Q: What does r²SCAN give for Dy2GeMoO8 (I-4m2, tetragonal) (remark: 4f moments left out)?
A: The net magnetic moment is 0.00 μB per formula unit.

Q: What does PBEsol+SOC give for ScMn2P2 (I4/mmm, tetragonal) (remark: other calculations of this phase find no net moment)?
A: The net magnetic moment is 1.30 μB per formula unit.

Q: What does r²SCAN+U give for CoMoO(PO4) (C2/c, monoclinic)?
A: The net magnetic moment is 0.00 μB per formula unit.

Q: What does r²SCAN give for CrFe6Al3 (P2_1/m, monoclinic)?
A: The net magnetic moment is 0.00 μB per formula unit.

Q: What does r²SCAN give for V5Rh4Pt (P4/mmm, tetragonal)?
A: The net magnetic moment is 0.00 μB per formula unit.

Q: What does r²SCAN+rVV10 give for CsBiSe2 (R-3m, rhombohedral)?
A: The net magnetic moment is 0.00 μB per formula unit.

Q: What does r²SCAN give for Cu4TaO4 (R-3m, rhombohedral)?
A: The net magnetic moment is 0.00 μB per formula unit.

Q: What does optB86b-vdW give for 3R-calcium disilicide?
A: The net magnetic moment is 0.00 μB per formula unit.

Task: estimate the HSE12s result for RuAlO4 (P2_1/c, monoclinic) (remark: other calculations of this phase find no net moment).
Answer: net magnetic moment 1.00 μB per formula unit

Q: What does r²SCAN give for BaLa2Ta2N6 (I4/mmm)?
A: The net magnetic moment is 0.00 μB per formula unit.

Task: estimate the r²SCAN+U result for Mn2MoO4 (C2/c, monoclinic).
Answer: net magnetic moment 0.00 μB per formula unit

Q: What does r²SCAN give for CaYSi2 (Amm2)?
A: The net magnetic moment is 0.00 μB per formula unit.